Simulation summary

[PBEsol] Ti2TaAl5 [I4/mmm]: lowest optical phonon at the zone centre (negative if imaginary) = 132.3 cm⁻¹, mean linear thermal expansion coefficient at 300 K = 9.629 10⁻⁶/K, mean Grüneisen parameter at 300 K = 1.552, heat capacity at constant pressure at 300 K = 182.64 J/(mol K), entropy at 298.15 K = 197.60 J/(mol K)
[r²SCAN] Ca3Pd12Bi [P4/mmm]: energy above hull = 38 meV/atom, cohesive energy = 4.06 eV/atom, states at Fermi level = 0.58 per eV per atom, unenhanced Sommerfeld coefficient = 21.9 mJ/(mol K²), density = 9.74 g/cm³, formation energy with spin-orbit coupling = -0.437 eV/atom
[r²SCAN] TiZrGe [P4/nmm]: energy above hull = 0.0 meV/atom, cohesive energy = 5.58 eV/atom, states at Fermi level = 0.45 per eV per atom, unenhanced Sommerfeld coefficient = 3.15 mJ/(mol K²), density = 6.43 g/cm³
[r2SCAN, harmonic, at constant volume] PaOs2 [C2221]: harmonic heat capacity at 298 K by r2SCAN = 72.9 J/(mol K)
[PBEsol] rock-salt SnAs [Fm-3m], P = 3 GPa: mean linear thermal expansion coefficient at 300 K = 12.56 10⁻⁶/K, mean Grüneisen parameter at 300 K = 1.834, heat capacity at constant pressure at 300 K = 49.90 J/(mol K), entropy at 298.15 K = 81.60 J/(mol K)
[r2SCAN+rVV10] NH4AuBr3 [Pmc21]: energy above hull = 0.0 meV/atom, cohesive energy = 2.95 eV/atom, states at Fermi level = 0.06 per eV per atom, unenhanced Sommerfeld coefficient = 1.26 mJ/(mol K²), density = 4.77 g/cm³, formation energy with spin-orbit coupling = -0.462 eV/atom
[r2SCAN+rVV10] In3SbS2 [Pmn21]: energy above hull = 101 meV/atom, cohesive energy = 3.25 eV/atom, states at Fermi level = 0.31 per eV per atom, unenhanced Sommerfeld coefficient = 4.38 mJ/(mol K²), density = 5.98 g/cm³, formation energy with spin-orbit coupling = -0.435 eV/atom
[r²SCAN] YPd6Cu6 [Immm]: energy above hull = 2 meV/atom, cohesive energy = 4.35 eV/atom, states at Fermi level = 0.32 per eV per atom, unenhanced Sommerfeld coefficient = 9.8 mJ/(mol K²), density = 9.96 g/cm³